monoclinic ZrTi2Pd4Sb4 in Pm by DFT (r2SCAN) → shear modulus of elasticity 38.3 GPa, Young's modulus E 103 GPa, Poisson ratio (ν) 0.35, ρ 8.32 g/cm^3, bulk modulus (K) 109 GPa, universal anisotropic index 0.31
monoclinic MnTcF6 in P2/c by r2SCAN+U → shear modulus of elasticity 21 GPa, Young's modulus E 48 GPa
orthorhombic HfZrNi in Fmmm by DFT (r2SCAN) → shear modulus of elasticity 27.7 GPa, Young's modulus E 77.6 GPa, Poisson ratio (ν) 0.40, ρ 10.1 g/cm^3, bulk modulus (K) 131 GPa, universal anisotropic index 1.6
hexagonal lanthanum trichloride by r2SCAN+rVV10 → shear modulus of elasticity 19.4 GPa, Young's modulus E 49.7 GPa, Poisson ratio (ν) 0.28, ρ 3.87 g/cm^3, bulk modulus (K) 36.6 GPa, universal anisotropic index 0.70 [experiment: density = 3.84 g/cm³ (anhydrous, given as relative density), bulk modulus = 30.1 GPa]
half-Heusler CuCdSb by DFT (r2SCAN) → shear modulus of elasticity 28 GPa, Young's modulus E 74 GPa
monoclinic Sr2Rh2Si in C2/c by DFT (r2SCAN) → shear modulus of elasticity 24 GPa, Young's modulus E 62 GPa
Zn7Mn9S16 in P-4 by DFT (r2SCAN) → shear modulus of elasticity 24 GPa, Young's modulus E 64 GPa
CoPd2Se2 in Ibam by DFT (r2SCAN) → shear modulus of elasticity 44.9 GPa, Young's modulus E 118 GPa, Poisson ratio (ν) 0.32, ρ 8.91 g/cm^3, bulk modulus (K) 108 GPa, universal anisotropic index 0.06